Computed values

| crystal | space group | system | measured | method | remark | result |
|---|---|---|---|---|---|---|
| tetragonal Ba2SrNa | P4mm, no. 99 | - | - | PET-MAD-S 1.6 (machine-learned potential) | - | wavenumber of the lowest-lying optical phonon at the Brillouin zone centre (negative if imaginary) 42.47 cm^-1 |
| Ba2LaRuO6 | P-1 | Ge substituting for O (site 2 of 3), 1 in 18 | - | GGA-PBEsol | not the ground state; doubtful: two programs disagree under PBEsol | net magnetic moment of the simulation cell (spin only) 7 Bohr magnetons |
| monoclinic Hf3Ni4Ge2Si2 | C2/m, no. 12 | - | - | r²SCAN | - | unit cell dimension a 7.464 Å; b 12.72 Å; c 3.846 Å |
| RhAl5 | Pmma | - | - | r²SCAN | - | wavelength of the dip in reflectivity 740 nm; reflectance at the dip minimum 65 % |
| amorphous SiO2/largely crystalline HfO2 with an oxide layer of 50% C and 50% Ca | - | - | - | r²SCAN | a learned potential made the glass | Vth change -0.777 V; extra thickness 2.792 Å; formation energy per cation from the crystalline oxide -0.483 eV |
| rhombohedral Rb3K4NaBr8 | R-3m, no. 166 | - | - | r²SCAN+rVV10 | - | energy separation ΔE to the next valence band 0.00 eV |
| monoclinic NiPd6Cu | C2/m, no. 12 | - | - | r²SCAN+SOC | - | Ni orbital moment for magnetization along the b axis 0.084 Bohr magnetons |
| rhombohedral Ca2Pt3Ge | R-3m, no. 166 | - | - | r²SCAN | - | mean atomic volume 18.5 Å^3/atom |
| Sr2GaSbSe5 | Cmc21 | at 300 K | - | r²SCAN+rVV10 | - | median group velocity of heat-carrying phonons along the direction of highest thermal conductivity 1.4 km s⁻¹; median phonon lifetime (heat-carrying modes, κ_max direction) 5.0 ps |
| orthorhombic Cs4TiSiAs4 | I222, no. 23 | temperature: 900, bands: hse06, carriers: holes, doping: 19 | - | AMSET without the carriers' screening of phonons (r²SCAN's bands fitted to HSE06's, with spin-orbit coupling) | - | p-type carrier mobility at 900 K computed with AMSET 3 cm2/V·s; AMSET hole mobility along the second-best axis at 900 K 1 cm2/V·s; Fröhlich scattering fraction for holes in the impurity-free crystal at 900 K 97 %; 1/τ_POP (holes, pure crystal, 900 K) 698.1 per ps; hole mobility at p = 10¹⁹ cm⁻³ and 900 K (AMSET) 3 cm2/V·s; AMSET electrical conductivity at 900 K for a hole concentration of 10¹⁹ cm⁻³ 4 S/cm |
| triclinic C12H20N12Na2NiO18 | P-1, no. 2 | - | - | r²SCAN+rVV10 | - | elastic stiffness constant C45 -8.4 GPa; elastic stiffness constant C46 5.0 GPa; elastic stiffness constant C56 -6.0 GPa |
| SrLa2MnAl2O9 | P4/nmm | - | - | HSE | - | maximum atomic magnetic moment μ_max 2.51 Bohr magnetons; magnetization 0.00 T; lowest energy among non-FM spin configurations, referenced to FM -9 meV per magnetic atom |
| La2O2S(0001)/La2O2Se(0001), fit 3 | - | - | - | r²SCAN+rVV10 with HSE06 band edges | - | valence-band edge of La2O2S above that of La2O2Se -0.803 eV; conduction-band edge of La2O2S above that of La2O2Se 0.0190 eV |
| monoclinic Pd5Ge2 | C2/c, no. 15 | - | - | r²SCAN | - | N(E_F) 0.30 per eV per atom |
| tetragonal HfZrAg | I4mm, no. 107 | - | - | r²SCAN | - | density ρ 10.03 g/cm3; average nearest-neighbor distance ⟨d_NN⟩ 2.994 Å |
| CsGaAsH | P3m1 | - | - | MS1 | - | mean atomic volume 25.2 Å^3/atom |
| triclinic Na3CoO(CO3)2 | P-1, no. 2 | - | - | r²SCAN+U | - | net spin moment 0.00 μB/atom |
| 4H-AlN | P63mc | Si on N's site, site 2a at 0 0 0.31 | - | r²SCAN with HSE06 band edges | further charges may be stable | no. of unpaired e⁻ (charge +3) 0.00; no. of unpaired e⁻ (charge +2) 1; no. of unpaired e⁻ (charge +1) 0.00; no. of unpaired e⁻ (charge 0) 1; no. of unpaired e⁻ (charge -1) 0.00 |
| orthorhombic GeSbSe | Pnna, no. 52 | at 300 kelvin | - | r²SCAN+rVV10 | - | median group velocity of heat-carrying phonons along the direction of highest thermal conductivity 1.3 km s⁻¹; median phonon lifetime (heat-carrying modes, κ_max direction) 29 ps |
| rock-salt EuTe | - | - | bulk modulus = 35.7 GPa (77.6 K) | r²SCAN | - | bulk modulus B 35 GPa |
| huntite-type HoAl3(BO3)4 | - | Zr dopant on a Ho site | - | r²SCAN with HSE06 band edges | 4f levels left out | (-2/-3) triple acceptor level above the valence band 7.35 eV; (-2/-3) triple acceptor level below the conduction band 0.17 eV |
| orthorhombic V3Ni4Pt4 | Immm, no. 71 | - | - | r²SCAN | - | N_3d(E_F) of V in states/(eV·V atom) 1.22; N_3d(E_F) of Ni in states/(eV·Ni atom) 1.24; N_5d(E_F) of Pt in states/(eV·Pt atom) 0.35 |
| La2Zr2O7(110)/LuNiSb(110) | - | - | - | r²SCAN+rVV10 with HSE06 band edges | - | valence-band edge of La2Zr2O7 above that of LuNiSb -4.04 eV; conduction-band edge of La2Zr2O7 above that of LuNiSb 1.16 eV |
| tetragonal LaNi2Al9 | I41/amd, no. 141 | - | - | r²SCAN | - | spectral width of the indefinite-permittivity range 0.00 eV; ⟨ε_2^inter⟩ (800–2500 nm) 66 |
| triclinic Sr4InAl | P-1, no. 2 | - | - | r²SCAN | - | net spin moment 0.00 μB/atom |
| Rb2NpO4 | I4/mmm | - | - | r²SCAN+rVV10 | - | formation energy per atom -2.74 eV/atom |
| amorphous 69.3TiO2·24.2Nb2O5·6.5La2O3 | - | - | - | r²SCAN+rVV10 | a learned potential made the glass | ε_∞ 4.95; static dielectric constant (electronic + ionic) 31.1 |
| SnGe2SSe5 | Cm | - | - | r²SCAN+D3(BJ) | - | mean atomic volume 23.6 Å^3/atom |
| monoclinic Y4MnSe7 | Cm, no. 8 | - | - | r²SCAN+rVV10 | - | formation energy per atom -1.96 eV/atom |
| Li4WO5 | P-1 | interstitial W | - | HSE | - | (+6/+5) transition level above the valence band 2.43 eV; (+6/+5) transition level below the conduction band 2.63 eV; (+5/+4) transition level above the valence band 2.63 eV; (+5/+4) transition level below the conduction band 2.43 eV; (+4/+3) transition level above the valence band 3.07 eV; (+4/+3) transition level below the conduction band 1.98 eV |
| Sr2RhTiO6 | Fm-3m | - | - | HSE | - | calculated spin-resolved band gap (one channel) 3.05 eV |
| MgRhZn2 | I4/mmm | - | - | r²SCAN | - | wavelength of the dip in reflectivity 530 nm; reflectance at the dip minimum 41 % |